First-principles data

compound; symmetry; theory; ⟨V_Bader⟩(Fr) [Å^3]; ⟨V_Bader⟩(Sc) [Å^3]; ⟨V_Bader⟩(Po) [Å^3]
ScFrPo2; P6_3/mmc; r2SCAN+rVV10; 43.5; 12.9; 49.4